Task: estimate the DFT-r2SCAN result for ordered Ga₀.₇₅Al₀.₂₅N (Cm, No. 8) (remark: signs depend on the cell's orientation).
Answer: d11 1.1 pC/N, d12 -1.3 pC/N, d13 0.1 pC/N, d15 4.0 pC/N, d24 -1.7 pC/N and d26 -2.5 pC/N

Q: What does r2SCAN+U give for Ni(VO)₂(PO₄)₂ (P2₁/c, No. 14) (at a temperature of 600 K)?
A: The 50% thermal conductivity accumulation frequency at 100 nm grain size is 81 1/cm and the 90% thermal conductivity accumulation frequency at 100 nm grain size is 449 1/cm.